Simulation summary

GGA-PBE predicts that Ta2TiVSe8 (space group C2/m) (remark: another spin order may be lower) has a net moment per formula unit of 2.21 μB.
r²SCAN predicts that Mn3 Ru1 Sc2 (space group P63/mmc) has a magnetic moment of 0.00 μB/formula unit.
r²SCAN predicts that Ba2 S5 W1 (space group Pnma) has a net moment m per formula unit of 0.00 μB.
r²SCAN gives LiGaO2 (space group Pna21) a magnetic moment per formula unit of 0.00 μB.
r2SCAN+U predicts that Co1 O6 Pt1 Sb1 (space group P-31c) has a net moment of 4.00 μB/formula unit.
r²SCAN gives Hg1 P2 Th2 (space group P4/nmm) a total spin moment per formula unit of 0.00 μB.
r2SCAN+rVV10 predicts that F1 Se2 Tl1 U1 (space group P21/m) has a total spin moment of 2.0 μB/formula unit.
GGA-PBE gives Ir1 Mn1 (space group P63/mmc) a total magnetic moment of 0.00 μB/formula unit.
r2SCAN+rVV10 predicts that Hf2 Na1 Pd5 Th1 (space group P4/nmm) has a magnetic moment per formula unit of 0.00 μB.
r²SCAN predicts that Li1 Pt2 Se3 (space group R-3m) has a net moment of 0.00 μB/formula unit.
r²SCAN predicts that Cr1 Li8 O6 (space group P63cm) (remark: the magnetic order is undecided) has a magnetic moment of 0.00 μB/formula unit.
rev-vdW-DF2 gives Mo3 S1 Ti2 (space group P4/nmm) a magnetic moment of 0.00 μB/formula unit.
r²SCAN gives Nb4Mo3Fe (space group Pmmm) (remark: other calculations of this phase find no net moment) a magnetic moment per formula unit of 1.12 μB.
r2SCAN+U gives Cu3 F12 Fe1 K2 (space group P1) a total magnetic moment per formula unit of 3.00 μB.
r²SCAN gives Ge1 Ni6 Si1 (space group P4/mmm) a total magnetic moment of 0.00 μB/formula unit.
PBE+U gives La1 Mn1 O7 Si2 (space group Cmme) a total spin moment per formula unit of 0.00 μB.
r²SCAN gives Ca1 Fe1 La1 O6 Ti1 (space group Pc) a net magnetic moment of 0.00 μB per formula unit.
GGA-PBE gives Ruddlesden–Popper Sr3Ti2O7 (space group I4/mmm) a total spin moment per formula unit of 0.00 μB.
optPBE-vdW predicts that Ag1 Cr4 Hg1 Se8 (space group F-43m) (remark: another spin order may be lower) has a total spin moment of 11.10 μB per formula unit.
revTPSS gives marcasite-type FeSe2 (space group Pnnm) a total magnetic moment of 0.00 μB/formula unit.
r²SCAN gives Au2 La1 Si2 (space group I4/mmm) a magnetic moment per formula unit of 0.00 μB.
r²SCAN gives Ba2 La1 O6 Ta1 (space group C2/m) a total magnetic moment of 0.00 μB per formula unit.
GGA-PBE gives NiIr3 (space group Pm-3m) a net moment per formula unit of 1.18 μB.
GGA-PBEsol predicts that Co2 Rh3 V3 (space group Immm) has a net magnetic moment of 0.74 μB per formula unit.